Computed values

La2O3 [R-3c]; DFT-r2SCAN; cell volume (hexagonal axes) 527.0 Å³; number of atoms in the cell 30; volume per atom 17.57 Å³
TaAu3 [P-6m2]; HSE12s; unit cell volume 70.74 Å³; number of atoms in the cell 4
ZrHf2FeN5 [Pbam]; DFT-r2SCAN; cell volume (72 atoms) 910.8 Å³
NiTi2Ge2 [C2/m]; DFT-r2SCAN; unit cell volume 295.0 Å³; number of formula units Z 4
NbBa2O4 [I4/mmm]; r2SCAN+rVV10; unit-cell volume 222.9 Å³; number of atoms in the cell 14
cubic TiBaO3; rigid-ion Morse (force field); unit cell volume 64.12 Å³; number of formula units Z 1
Co2RhIrZr4 [Amm2]; DFT-HSE06; volume of the conventional unit cell 274.6 Å³; number of formula units Z 2
ZnSiBi2 [I-42d]; DFT-PBEsol; unit cell volume (16 atoms) 482.4 Å³